Task: estimate the r²SCAN+rVV10 result for La<sub>4</sub>SbTe<sub>2</sub>Se (space group P2/m, No. 10).
Answer: vibrational free energy (50 K) 19 meV/atom, vibrational free energy (100 K) 12 meV/atom, vibrational free energy (200 K) -16 meV/atom, vibrational free energy (298 K) -55 meV/atom, vibrational free energy (600 K) -221 meV/atom and vibrational free energy (1000 K) -501 meV/atom

Q: What does DFT (r2SCAN) give for ZrFeP (zirconium iron phosphide) (space group Pnma, No. 62)?
A: The vibrational free energy (50 K) is 42 meV/atom, the vibrational free energy (100 K) is 41 meV/atom, the vibrational free energy (200 K) is 28 meV/atom, the vibrational free energy (298 K) is 6 meV/atom, the vibrational free energy (600 K) is -103 meV/atom and the vibrational free energy (1000 K) is -306 meV/atom.

Q: What does DFT (r2SCAN) give for L12 ScIr<sub>3</sub>?
A: The vibrational free energy (50 K) is 27 meV/atom, the vibrational free energy (100 K) is 23 meV/atom, the vibrational free energy (200 K) is 2 meV/atom, the vibrational free energy (298 K) is -30 meV/atom, the vibrational free energy (600 K) is -172 meV/atom and the vibrational free energy (1000 K) is -420 meV/atom.

Task: estimate the r²SCAN+rVV10 result for C<sub>3</sub>F<sub>4</sub> (space group Pbcn, No. 60).
Answer: vibrational free energy (50 K) 107 meV/atom, vibrational free energy (100 K) 105 meV/atom, vibrational free energy (200 K) 94 meV/atom, vibrational free energy (298 K) 77 meV/atom, vibrational free energy (600 K) -5 meV/atom and vibrational free energy (1000 K) -162 meV/atom

Q: What does DFT (r2SCAN) give for LiAsF<sub>6</sub>·H<sub>2</sub>O (space group Imma, No. 74)?
A: The vibrational free energy (50 K) is 111 meV/atom, the vibrational free energy (100 K) is 108 meV/atom, the vibrational free energy (200 K) is 99 meV/atom, the vibrational free energy (298 K) is 82 meV/atom, the vibrational free energy (600 K) is -2 meV/atom and the vibrational free energy (1000 K) is -164 meV/atom.

Q: What does r²SCAN+rVV10 give for GeSiSe<sub>3</sub> (space group C2/m, No. 12)?
A: The vibrational free energy (50 K) is 33 meV/atom, the vibrational free energy (100 K) is 28 meV/atom, the vibrational free energy (200 K) is 7 meV/atom, the vibrational free energy (298 K) is -25 meV/atom, the vibrational free energy (600 K) is -164 meV/atom and the vibrational free energy (1000 K) is -407 meV/atom.

Task: estimate the DFT (r2SCAN) result for Sr<sub>5</sub>Ga<sub>6</sub>O<sub>14</sub> (strontium gallium oxide) (space group P2<sub>1</sub>/c, No. 14).
Answer: vibrational free energy (50 K) 60 meV/atom, vibrational free energy (100 K) 58 meV/atom, vibrational free energy (200 K) 47 meV/atom, vibrational free energy (298 K) 27 meV/atom, vibrational free energy (600 K) -70 meV/atom and vibrational free energy (1000 K) -254 meV/atom

Q: What does r²SCAN+rVV10 give for Cu(HSeO<sub>3</sub>)<sub>2</sub> (space group P2<sub>1</sub>/c, No. 14)?
A: The vibrational free energy (50 K) is 109 meV/atom, the vibrational free energy (100 K) is 107 meV/atom, the vibrational free energy (200 K) is 97 meV/atom, the vibrational free energy (298 K) is 81 meV/atom, the vibrational free energy (600 K) is 0.0 meV/atom and the vibrational free energy (1000 K) is -158 meV/atom.

Task: estimate the DFT (r2SCAN) result for MnGa<sub>2</sub>S<sub>4</sub> (manganese gallium sulfide) (space group P-42m, No. 111).
Answer: vibrational free energy (50 K) 41 meV/atom, vibrational free energy (100 K) 38 meV/atom, vibrational free energy (200 K) 23 meV/atom, vibrational free energy (298 K) -2 meV/atom, vibrational free energy (600 K) -119 meV/atom and vibrational free energy (1000 K) -333 meV/atom

Q: What does r²SCAN+U give for Sr<sub>3</sub>Mn<sub>2</sub>O<sub>6</sub> (strontium manganese oxide) (space group I4/mmm, No. 139)?
A: The vibrational free energy (50 K) is 55 meV/atom, the vibrational free energy (100 K) is 54 meV/atom, the vibrational free energy (200 K) is 43 meV/atom, the vibrational free energy (298 K) is 24 meV/atom, the vibrational free energy (600 K) is -72 meV/atom and the vibrational free energy (1000 K) is -256 meV/atom.

Task: estimate the DFT (r2SCAN) result for ScVO<sub>4</sub> (scandium vanadium oxide) (space group P2/c, No. 13).
Answer: vibrational free energy (50 K) 74 meV/atom, vibrational free energy (100 K) 73 meV/atom, vibrational free energy (200 K) 67 meV/atom, vibrational free energy (298 K) 53 meV/atom, vibrational free energy (600 K) -23 meV/atom and vibrational free energy (1000 K) -179 meV/atom

Task: estimate the r²SCAN+rVV10 result for CdAlSbSe (space group R3m, No. 160).
Answer: vibrational free energy (50 K) 29 meV/atom, vibrational free energy (100 K) 23 meV/atom, vibrational free energy (200 K) 0.0 meV/atom, vibrational free energy (298 K) -34 meV/atom, vibrational free energy (600 K) -182 meV/atom and vibrational free energy (1000 K) -436 meV/atom